DFT results

DFT (r2SCAN) run on monoclinic Ni₃La₃Si (C2/m, no. 12), (201̄) face (remark: on (20−1), C next to La, H to La and Ni) finished: barrier to splitting adsorbed CH4 in r2SCAN = 0.68 eV, barrier to splitting gaseous CH4 in r2SCAN = 0.537 eV, energy of CH4's fragments side by side in r2SCAN = -0.73 eV, transition-state energy for splitting CH4 in r2SCAN = 0.54 eV